First-principles data

Within r²SCAN+rVV10, MoTi2S2Se4 (P3m1) is found to have a volume of the conventional unit cell of 192.5 Å³, a number of atoms in the cell of 9 and a volume per atom of 21.39 Å³.

Within GGA-PBE, ordered Sn0.5Si0.5O2 (I4_1md) is found to have a volume of the conventional unit cell of 248.3 Å³, a number of atoms in the cell of 24 and a volume per atom of 10.34 Å³.

Within GGA-PBE, wurtzite aluminum phosphide is found to have a volume of the conventional unit cell (Z = 2) of 83.70 Å³.

Within LDA, rock salt titanium nitride (Fm-3m) is found to have a volume of the conventional unit cell of 72.59 Å³, a number of atoms in the cell of 8 and a volume per atom of 9.074 Å³.

Within r²SCAN+rVV10, pyrite-type platinum diantimonide (Pa-3) is found to have a volume of the conventional unit cell (Z = 4) of 271.9 Å³ and a volume per atom of 22.66 Å³.

In3AsS3 (Cm) was studied in HSE, where its volume of the conventional unit cell (Z = 2) equals 398.3 Å³ and its volume per atom equals 28.45 Å³.

Within PBE+U, VCrBiO6 (P4_2nm) is found to have a volume of the conventional unit cell of 210.8 Å³ and a number of atoms in the cell of 18.

Within r²SCAN, LiSb3O8 (P2_1/c) is found to have a volume of the conventional unit cell (Z = 4) of 534.1 Å³.

Within TPSS, Al2WNb3B2 (P3m1) is found to have a volume of the conventional unit cell of 118.7 Å³ and a number of atoms in the cell of 8.

Within PET-OMAD-S (machine-learned potential), AlMg3Ba4 (P4/mmm) is found to have a volume of the conventional unit cell (8 atoms) of 301.3 Å³.

ZnCd2Se3 (Imm2) was studied in r²SCAN, where its volume of the conventional unit cell (Z = 2) equals 319.3 Å³ and its volume per atom equals 26.61 Å³.

W4Zr3Hf3N6S8Br4F2 (R3) was studied in r²SCAN, where its volume of the conventional unit cell (hexagonal axes) equals 1737 Å³, its number of formula units Z equals 3 and its volume per atom equals 19.30 Å³.

AlBAs2 (P-4m2) was studied in GGA-PBEsol, where its volume of the conventional unit cell equals 72.16 Å³, its number of formula units Z equals 1 and its volume per atom equals 18.04 Å³.

CsRbLi2S2 (P4mm) was studied in HSE, where its volume of the conventional unit cell equals 150.5 Å³, its number of formula units Z equals 1 and its volume per atom equals 25.09 Å³.

Within vdW-DF3-opt2, calcium fluoride phosphate (P6_3/m) is found to have a volume of the conventional unit cell (42 atoms) of 519.5 Å³.

Within r²SCAN, In4GeSb2Te (I-42m) is found to have a volume of the conventional unit cell (Z = 2) of 544.2 Å³.

Within GGA-PBE, Ge3C (P6_3mc) is found to have a volume of the conventional unit cell (Z = 2) of 142.6 Å³.

IrCoAl2 (P4/mmm) was studied in MACE-MPA-0 (machine-learned potential), where its volume of the conventional unit cell (4 atoms) equals 50.76 Å³.

wurtzite zinc oxide was studied in GGA-PBE, where its volume of the conventional unit cell (Z = 2) equals 49.18 Å³.

Within r²SCAN, Mo3Ta3C (Fd-3m) is found to have a volume of the conventional unit cell (112 atoms) of 1718 Å³ and a volume per atom of 15.34 Å³.

Within r²SCAN, Al2GeO4(OH)2 (C2/c) is found to have a volume of the conventional unit cell of 391.6 Å³ and a number of formula units Z of 4.

anti-PbCl2-type rubidium sulfide was studied in r²SCAN+rVV10, where its volume of the conventional unit cell (12 atoms) equals 409.0 Å³.

Within LDA+U, TaTi3N (Pm-3m) is found to have a volume of the conventional unit cell (Z = 1) of 71.98 Å³.

Within r²SCAN+U, MnV3P6O24 (P1) is found to have a volume of the conventional unit cell (Z = 1) of 419.9 Å³.

MnRbCsI6 (F-43m) was studied in r²SCAN+rVV10, where its volume of the conventional unit cell equals 1417 Å³, its number of atoms in the cell equals 36 and its volume per atom equals 39.37 Å³.

CaNaP (F-43m) was studied in GGA-PBE, where its volume of the conventional unit cell (Z = 4) equals 311.6 Å³.

Zr3Hf2Si2N3 (Immm) was studied in PET-MAD-S 1.6 (machine-learned potential), where its volume of the conventional unit cell equals 298.6 Å³ and its number of atoms in the cell equals 20.

AlIn2Cu3O6 (C2/m) was studied in GGA-PBEsol, where its volume of the conventional unit cell equals 297.4 Å³, its number of atoms in the cell equals 24 and its volume per atom equals 12.39 Å³.

PtHg (P4/mmm) was studied in r²SCAN, where its volume of the conventional unit cell equals 35.18 Å³ and its number of formula units Z equals 1.

Al4Sb3P (Imma) was studied in r²SCAN, where its volume of the conventional unit cell equals 907.0 Å³ and its number of formula units Z equals 4.

Within MACE-MPA-0+D3(BJ) (machine-learned potential), Sn2SrCaO6 (Amm2) is found to have a volume of the conventional unit cell of 270.7 Å³, a number of formula units Z of 2 and a volume per atom of 13.54 Å³.

Within r²SCAN, SnBaSb2S6 (P6_3/mmc) is found to have a volume of the conventional unit cell (20 atoms) of 555.4 Å³.